- Cs3Bi2Br9 (P-3m1), holes: r2SCAN + spin-orbit coupling (S²σ/τ)_max at T = 300 K 9.5 ×10¹⁰ W/(m K² s), (S²σ/τ)_max at T = 600 K 15 ×10¹⁰ W/(m K² s), (S²σ/τ)_max at T = 900 K 15 ×10¹⁰ W/(m K² s)